DFT results

Within r2SCAN + SOC, holes in RbBiSiS4 [P21/c] is found to have a maximum power factor per unit relaxation time (PF/τ) at 300 K of 11 ×10¹⁰ W/(m K² s), a maximum power factor per unit relaxation time (PF/τ) at 600 K of 17 ×10¹⁰ W/(m K² s) and a maximum power factor per unit relaxation time (PF/τ) at 900 K of 22 ×10¹⁰ W/(m K² s).
Within r2SCAN+rVV10, CoF2(100) [P4_2/mnm]/Si(110) [Fd-3m] is found to have a work of separation W_sep of 1.44 J/m^2, a shortest interfacial contact distance of 1.70 angstrom and a potential step due to the interface dipole of -0.367 eV.
Within r2SCAN, CrPt2Zn [I4/mmm] is found to have a V_zz(Cr) of 1.08 ×10²¹ V/m², a Cr-site field-gradient asymmetry parameter of 0.00, a modulus of the chromium nuclear quadrupole coupling e²Qq/h of 3.93 MHz, a maximum chromium nuclear quadrupole resonance (NQR) frequency of 1.96 MHz, a V_zz(Zn) of -1.42 ×10²¹ V/m² and a Zn-site field-gradient asymmetry parameter of 0.00.
Eu3InP3 [Pnma] was studied in HSE06, where its calculated E_g (direct) equals 0.17 eV. Experimentally, it has a band gap of 0.5 eV (approximate, from Eg/2kT fit over 130-300 K, resistivity vs temperature).
Mg_Nd in TlNdS2 [R-3m] was studied in r2SCAN+rVV10 with HSE06 band edges (remark: 4f levels left out), where its E(0/1-) - E_VBM equals 0.01 eV and its E_CBM - E(0/1-) equals 2.15 eV.
Rb3Au3Sb2 [R-3m] was studied in r2SCAN + SOC (remark: The undoped crystal's own electrons and holes change the coefficient by 10 μV/K or more up to 10¹⁸ per cm³ at 900 K, and the second set's often at heavier doping and lower temperature too. Those values hang on the gap, and on giving electrons and holes the same relaxation time. r2SCAN usually makes a gap too narrow. HSE06 gives these bands a gap of 1.46 eV), where its Seebeck coefficient α at 900 K without doping equals -317 uV/K.
Within r2SCAN+rVV10 with HSE06 band edges, Li_Mg in magnesium chloride diammoniate [C2/m] (in equilibrium with the host's decomposition products) (remark: The perfect crystal gains by a distortion that a defect or a carrier set off in another calculation, so it is probably unstable at 0 K, and these numbers are for the undistorted form) is found to have a formation energy (E_F = E_g/2) of 1.28 eV.
TiSnSb [Fddd] was studied in r2SCAN, where its ε_2^inter(3 eV) equals 22 and its ε_2^inter(5 eV) equals 11.
Within r2SCAN with HSE06 band edges, O vacancy in Na2BeB2O5 [C2/c] (site 8f at 0.16 0.33 0.66, in the growth that favours it most) (remark: further charges may be stable) is found to have a ΔE_f(q = +2) with the Fermi energy at the VBM of -4.10 eV, a ΔE_f(q = +1) with the Fermi energy at the VBM of -1.45 eV and a ΔE_f(q = 0) with the Fermi energy at the VBM of 2.04 eV.
ScPd4AlGa2 [P4/mmm] was studied in PBEsol, where its average DOS within approximately ±0.2 eV of the Fermi level equals 0.430 states/eV per atom, its G_VRH equals 41.13 GPa, its Hill-averaged Young's modulus equals 113.4 GPa, its stiffness matrix element C11 equals 235.5 GPa, its stiffness matrix element C12 equals 86.56 GPa and its stiffness matrix element C13 equals 146.7 GPa.
MnCoRuSn [F-43m] was studied in r2SCAN, where its Mn-3d N(E_F) per eV per Mn atom equals 0.26, its Co-3d N(E_F) per eV per Co atom equals 0.27, its Ru-4d N(E_F) per eV per Ru atom equals 0.43, its Sn-5s N(E_F) per eV per Sn atom equals 0.019 and its Sn-5p N(E_F) per eV per Sn atom equals 0.15.
In2GaN3 [P-3m1] ((0001)-plane biaxial strain: -2%) was studied in PBEsol, where its lowest Γ-point phonon frequency excluding acoustic modes (imaginary reported as negative) equals 111.7 cm-1, its mean κ_lat (T = 300 K) equals 6.704 W/m·K, its κ_L perpendicular to c at 300 K equals 6.404 W/m·K, its κ_L,c(300 K) equals 7.305 W/m·K and its κ_l,avg (300 K, no isotope scattering) equals 6.715 W/m·K.
silver(II) sulfate [Pnma] was studied in r2SCAN, where its m_h* (∥ b) equals 1.4 m₀, its effective hole mass along the crystallographic c axis equals 2.9 m₀ and its a-axis hole effective mass equals 5.8 m₀.
Nb2V3W2 [C2/m] was studied in r2SCAN, where its worst-axis resistivity scaling figure of merit ρ_0 × λ equals 8.81 ×10⁻¹⁶ Ω m².
Within r2SCAN, Y2ZrZn6 [P6/mmm] is found to have a bulk modulus B of 85 GPa.
Within r2SCAN, Y3Ni8Al [R3m] is found to have a mean Bader basin volume V_Bader of Y of 14.0 Å³, a mean Bader basin volume V_Bader of Ni of 14.6 Å³ and a mean Bader basin volume V_Bader of Al of 13.0 Å³.
Sc5Sb [Cmmm] was studied in r2SCAN, where its average imaginary part of the interband relative permittivity (800–2500 nm) equals 34.
delafossite copper aluminum oxide [R-3m] was studied in a model fitted to full electron-phonon transport (PBEsol, on bands fitted to HSE06's), where its optimized power factor S²σ for electron doping (directional mean, model calibrated on full matrix elements) equals 11 μW/(cm K²).
tin tetraborate [Pmn2_1] was studied in r2SCAN, where its upper limit of the energy barrier to polarisation reversal equals 232 meV per atom, its upper bound to the double-well depth of the polar distortion equals 71.9 meV per atom and its energy of the nonpolar reference structure relative to the polar phase equals 71.9 meV per atom.
Within r2SCAN, neutral V_S (site 2 of 3) in a sheet of antimony trisulfide (in the sulfur-rich limit, using a cell of 30 atoms) is found to have a ΔE_f of 0.88 eV.
Within LDA, Mg4Pd3Cd [R-3m] (cell parameters taken from Mg4Pd3Zn) is found to have an average DOS within approximately ±0.2 eV of the Fermi level of 0.352 states/eV per atom.
ZrSiC2 [Pmc2_1] was studied in PET-MAD-S 1.6 (machine-learned potential), where its lowest Γ-point phonon frequency excluding acoustic modes (imaginary reported as negative) equals 118.4 cm-1.
Within r2SCAN, K2TlBiF6 [R3] is found to have a valence-band separation E_v1 − E_v2 of 1.45 eV.
Within PBEsol, Fr2Zn2Te3 (010) [C2/m] (11.2 Å thick film) (remark: doubtful: the cell's symmetry or starting geometry may have kept it from a lower structure) is found to have a calculated lowest direct band-gap energy E_dir of 1.464 eV.